First-principles data

With r2SCAN+rVV10, we obtain for Er4Po3S4 in C2/m an avg. Bader charge (Er) of 1.89 e, an avg. Bader charge (Po) of -0.77 e and an avg. Bader charge (S) of -1.32 e.

With GGA-PBEsol, we obtain for a slab model of the (101) surface of intermetallic CaCu4Zn2 (thickness ≈ 8 Å, indices referred to the ordered cell) a calculated energy band gap of 0.00 eV.

With r²SCAN, we obtain for BaAg2SiTe4 in I222 a shear modulus of 11 GPa and a Young's modulus E of 29 GPa.

With r²SCAN, we obtain for intermetallic Y3PtAg2 in P4/mmm a mean density of states in a window of roughly ±0.2 eV centred on E_F of 0.702 states/eV per atom, a VRH shear modulus G of 33.64 GPa, a Hill-averaged Young's modulus of 88.98 GPa, a C11 of 135.2 GPa, a C12 of 59.02 GPa and a C13 of 61.80 GPa.

Calculations on GeSb2Te4 (GST-124) in R3m with r2SCAN+rVV10 and r2SCAN (remark: signs depend on the cell's orientation) yield a piezoelectric matrix element d15 (strain-charge form) of -23.4 pC/N, a piezoelectric matrix element d22 (strain-charge form) of -11.3 pC/N, a piezoelectric matrix element d31 (strain-charge form) of -3.6 pC/N and a piezoelectric matrix element d33 (strain-charge form) of 17.7 pC/N.

Calculations on LiNbIrAl in P-43m with DFT-LDA yield a mean density of states in a window of roughly ±0.4 eV centred on E_F of 0.389 states/eV per atom.

Experimentally, Bi2Te3 (R-3m) has a band gap of 0.15 eV (0 K). With DD-r2SCANH, we obtain for tellurobismuthite (dibismuth tritelluride) a calculated largest spacing between adjacent energy levels near the Fermi level of 0.898 eV and a calculated energy of the lowest unoccupied state relative to the highest occupied state of 0.898 eV.

With r2SCAN shifted to the HSE06 gap, we obtain for MgAgPO4 in P-1 a direct absorption onset at α = 1 μm⁻¹ of 4.89 eV, a calculated absorption onset relative to the band gap of 1.30 eV, a direct absorption onset at α = 10 μm⁻¹ of 6.19 eV, a linear absorption coefficient (direct transitions, 589 nm) of 0.00 per μm and a photovoltaic efficiency limit of a 0.5 μm film from direct optical transitions of 0.0 %.

Calculations on PNO2H6 in C2/m with rVV10 (remark: without LO-TO splitting) yield an ω_max(Γ) of 1978 cm^-1.

With r²SCAN, we obtain for intermetallic ScPd8Ag2 in C2/m a hyperbolic spectral bandwidth Δ(ħω) of 0.00 eV and an average imaginary part of the interband relative permittivity (800–2500 nm) of 44.

Calculations on CaRuRhB2 in I-4m2 with r²SCAN yield a PDOS(E_F) of calcium 3d orbitals per eV per atom of Ca of 0.24, a PDOS(E_F) of ruthenium 4d orbitals per eV per atom of Ru of 0.47, a PDOS(E_F) of rhodium 4d orbitals per eV per atom of Rh of 0.29 and a PDOS(E_F) of boron 2p orbitals per eV per atom of B of 0.22.

Calculations on the (1 1 -1) face of SrAs3 (strontium triarsenide) in C2/m (top layer half a plane of As, then Sr) with r2SCAN+rVV10 yield a work function φ of 3.25 eV.

With r²SCAN, we obtain for perovskite GaLuO3 a mean on-site interatomic force constant (IFC) for Lu of 245 N/m, a mean on-site interatomic force constant (IFC) for Ga of 280 N/m and a mean on-site interatomic force constant (IFC) for O of 204 N/m.

Calculations on the (1 0 5) face of MgCdSn2P4 (magnesium cadmium tin phosphide) in I-4 with r2SCAN+rVV10 (remark: may be polar) yield a surface formation energy of 1.02 J m-2.

With r²SCAN, we obtain for intermetallic LaPdSn5 in P4/mmm a volume-normalized absorption cross section of a small nanosphere in water (400–700 nm) of 12 μm²/μm³ and a volume-normalized absorption cross section of a small nanosphere in water (700–1350 nm) of 2.9 μm²/μm³.

With r2SCAN+rVV10, we obtain for YbCa2SrSb2O in I4mm a volume-normalized absorption cross section of a small nanosphere in water (400–700 nm) of 5.3 μm²/μm³ and a volume-normalized absorption cross section of a small nanosphere in water (700–1350 nm) of 2.5 μm²/μm³.

Calculations on AuCs4SF in I4mm with r2SCAN with spin–orbit coupling yield a magnitude of the valence-band spin splitting of 7 meV, an α (VB spin splitting) of 0.05 eV Å, a CB spin splitting of 16 meV and a spin-splitting strength α in the conduction band of 0.27 eV Å.

With r2SCAN+U, we obtain for Ce6AmO12 (cerium americium oxide) in R-3 a ρλ product along the least favorable axis of 134 ×10⁻¹⁶ Ω m² and a current spin polarisation P of 100 %.

Calculations on TiFeRhAl in F-43m with r²SCAN yield a c_v at 298 K of 0.374 J g⁻¹ K⁻¹.

With r²SCAN, we obtain for SrAgZnGe2 (strontium silver zinc germanide) in I-4m2 an electric field gradient V_zz at Zn of -2.42 ×10²¹ V/m², a η_Q(Zn) of 0.00, a magnitude of C_Q(Zn) of 7.14 MHz, a max. NQR freq. (Zn) of 2.14 MHz, an electric field gradient V_zz at Ge of 5.20 ×10²¹ V/m² and a η_Q(Ge) of 0.35.

Calculations on SrZnO2 (strontium zincate) in Pnma with G0W0@r2SCAN yield a calculated lowest direct QP bandgap (G0W0, before subtracting the exciton binding energy) of 4.46 eV.

Calculations on intermetallic Ba2Pt6InGa in R-3m with r²SCAN yield a barium 5p occupation number per atom of 6.0, an occupied Ba 5p band center relative to the Fermi level of -13.81 eV, a platinum 5d occupation number per atom of 9.1, an occupied Pt 5d band center relative to the Fermi level of -2.95 eV, an indium 5s occupation number per atom of 1.3 and an occupied In 5s band center relative to the Fermi level of -6.39 eV.

With r2SCAN with spin–orbit coupling, we obtain for holes in BiSbTe in Pnma (remark: The undoped crystal's own electrons and holes change the coefficient by 10 μV/K or more up to 10²⁰ per cm³ at 300 K, up to 10²⁰ at 600 K and up to 10²¹ at 900 K, and the second set's often at heavier doping and lower temperature too. Those values, of which some even have their sign reversed, hang on the overlap, and on giving electrons and holes the same relaxation time. r2SCAN can close a real gap. HSE06 gives these bands no gap) a largest ratio of power factor to scattering time at 300 K of 5.0 ×10¹⁰ W/(m K² s), a largest ratio of power factor to scattering time at 600 K of 8.1 ×10¹⁰ W/(m K² s) and a largest ratio of power factor to scattering time at 900 K of 13 ×10¹⁰ W/(m K² s).

Calculations on Ba3In2TeO9 in Immm with r2SCAN shifted to the HSE06 gap yield a calculated absorption onset relative to the band gap of 0.83 eV, a direct absorption onset at α = 10 μm⁻¹ of 4.62 eV, a linear absorption coefficient (direct transitions, 589 nm) of 0.00 per μm and a photovoltaic efficiency limit of a 0.5 μm film from direct optical transitions of 8.1 %.

With r²SCAN, we obtain for intermetallic EuCuSn2 in Cmcm a K_0 of 60 GPa.

With r²SCAN, we obtain for intermetallic Sm2Ru5Ga9 in I4/mmm a formation enthalpy of -0.56 eV/atom.

With r2SCAN+rVV10, we obtain for Ag4SnTe5 (silver tin telluride) in I4/m a calculated band gap in the presence of spin-orbit coupling of 0.00 eV.

With r2SCAN with HSE06 band edges, we obtain for a Cl_O center in Li4UO5 (lithium uranium oxide) in I4/m (8h position, fractional coordinates 0.09, 0.71, 0) a no. of unpaired electrons for defect charge +1 of 0.00 and a no. of unpaired electrons for defect charge 0 of 1.

As measured, MoN (phase not stated) has a formation enthalpy of -17 kcal/mol, or -0.369 eV/atom. With r²SCAN, we obtain for delta-molybdenum mononitride in P63mc a formation enthalpy of -0.51 eV/atom.

Experimentally, MnB (Pnma) has a formation enthalpy of -75.3 kJ/mol (orthorhombic, 298.15 K). With B3LYP, we obtain for FeB-type manganese monoboride in Pnma a formation enthalpy of -0.10 eV/atom.

Calculations on a Cl_O center in LuNbO4 (lutetium orthoniobate) in P2/c (at (x, y, z) = (0.25, 0.07, 0.59), Wyckoff 4g) with r2SCAN with HSE06 band edges (remark: further charges may be stable) yield a transition level ε(0/+) measured from the VBM of 3.95 eV.

With r²SCAN, we obtain for Pd3Pt7 in C2/m an avg. Bader charge (Pd) of 0.17 e and an avg. Bader charge (Pt) of -0.07 e.